DFT results

Calculations on LaIr4Ge2 (space group P42/mnm) with r²SCAN yield a size of the Ge NMR quadrupolar coupling CQ of 23.9 MHz and a highest ν_NQR(Ge) of 3.99 MHz.
Calculations on tetragonal CaYbH₂Cl₂ (space group P4mm) with r²SCAN yield a size of the H NMR quadrupolar coupling CQ of 0.0037 MHz and a highest ν_NQR(H) of 0.0029 MHz.